{"formula": "rhombohedral ordered Mg0.5Zn0.5O", "sg": "R-3m", "case": "Ga substituting for Zn (Ga_Zn), biaxially strained by +1% in the (0001) plane ({111} in cubic notation), substituted fraction 1/7", "xc": "DFT (PBE)", "lattice parameter a [Å]": 3.072, "cell length c [Å]": 14.86, "⟨dNN⟩ (dopant site, 6-fold coordination) [Å]": 2.110, "relative change in volume per atom [%]": 0.926}
{"formula": "Nb-doped (10^20.55 cm⁻³) WS2 alloyed with 34% WSe2 and grown at 1100 °C with an anion share of 0.72", "xc": "r2SCAN", "log₁₀ of the valence-band hole concentration in cm⁻³": 20.55, "decimal logarithm of the solubility in atoms per cubic centimetre": 20.93, "supersaturation expressed as a chemical potential difference [eV]": -0.270}
{"formula": "triclinic CsMo3Te6", "sg": "P-1", "case": "NM calculation", "xc": "r2SCAN+rVV10", "formation energy [eV atom⁻¹]": -0.45}
{"formula": "trigonal Bi4Te3", "sg": "P-3m1", "xc": "HSE06 hybrid DFT", "theoretical VBM–CBM gap [eV]": 0.00}